DFT results

According to DFT (r2SCAN), TiTaMoB₆ (space group R3m, rhombohedral) has a ρ of 8.19 g cm⁻³, a decomposition energy (negative if stable) of 67 meV atom⁻¹, a crystal binding energy relative to isolated atoms of 6.84 eV per atom and a Fermi-level density of states of 0.38 per eV per atom.